First-principles data

InZn3ScO6 (No. 160), at 8 GPa | DFT-HSE06 | calculated band gap 3.21 eV
TcMnCa2N4 (No. 59) | DFT-HSE06 | calculated band gap 0.93 eV